Simulation summary

Holes in the valence band of barium hafnium sulfide Ba2HfS4 (I4/mmm) was studied in r²SCAN+SOC (remark: The undoped crystal's own electrons and holes change the coefficient by 10 μV/K or more up to 10¹⁸ per cm³ at 900 K, and the second set's often at heavier doping and lower temperature too. Those values hang on the gap, and on giving electrons and holes the same relaxation time. r2SCAN usually makes a gap too narrow. HSE06 gives these bands a gap of 1.62 eV), where its Seebeck coefficient at 600 K (doping 1e+18 per cm³) equals 733 μV/K, its Seebeck coefficient at 600 K (doping 1e+19 per cm³) equals 535 μV/K, its Seebeck coefficient at 600 K (doping 1e+20 per cm³) equals 340 μV/K and its Seebeck coefficient at 600 K (doping 1e+21 per cm³) equals 166 μV/K.
Within HSE06+SOC, holes in the valence band of β-lead(II) tellurite is found to have a Seebeck coefficient at 600 K (doping 1e+18 per cm³) of 760 μV/K, a Seebeck coefficient at 600 K (doping 1e+19 per cm³) of 561 μV/K, a Seebeck coefficient at 600 K (doping 1e+20 per cm³) of 364 μV/K and a Seebeck coefficient at 600 K (doping 1e+21 per cm³) of 173 μV/K.
Mobile electrons in K2CdN12 (C2/m) was studied in HSE06+SOC, where its Seebeck coefficient at 600 K (doping 1e+18 per cm³) equals -742 μV/K, its Seebeck coefficient at 600 K (doping 1e+19 per cm³) equals -544 μV/K, its Seebeck coefficient at 600 K (doping 1e+20 per cm³) equals -345 μV/K and its Seebeck coefficient at 600 K (doping 1e+21 per cm³) equals -139 μV/K.
Mobile electrons in barium yttrium gallium sulfide Ba2YGaS5 (P-1) was studied in HSE06+SOC, where its Seebeck coefficient at 600 K (doping 1e+18 per cm³) equals -524 μV/K, its Seebeck coefficient at 600 K (doping 1e+19 per cm³) equals -328 μV/K and its Seebeck coefficient at 600 K (doping 1e+20 per cm³) equals -148 μV/K.